With mBEEF, we obtain for CuS2Y [P2/m] a volume of the conventional unit cell of 165.7 Å³, a number of formula units Z of 2 and a volume per atom of 20.71 Å³.
With DFT-r2SCAN, we obtain for CsKO3Sn2 [R32] a conventional cell volume (hexagonal axes) of 514.3 Å³ and a number of formula units Z of 3.
Calculations on BaCaSb2Sn [Cmc21] with DFT-PBEsol yield a conventional cell volume (20 atoms) of 683.0 Å³.
Calculations on RuCuAl2 [P63mc] with DFT (LDA) yield a volume of the conventional unit cell of 111.2 Å³ and a number of formula units Z of 2.
Calculations on Br2Cs4O [I4/mmm] with MACE-MPA-0 (machine-learned potential) yield a unit cell volume of 614.9 Å³ and a number of atoms in the cell of 14.
Calculations on BaCuP [P63/mmc] with DFT-PBEsol yield a unit cell volume (6 atoms) of 134.7 Å³.
Calculations on CsNa2Sb [Fm-3m] with DFT-HSE06 yield a cell volume V of 525.2 Å³ and a number of formula units Z of 4.
Calculations on CoTa2 [I4/mcm] with DFT-r2SCAN yield a unit-cell volume of 183.6 Å³, a number of formula units Z of 4 and a volume per atom of 15.30 Å³.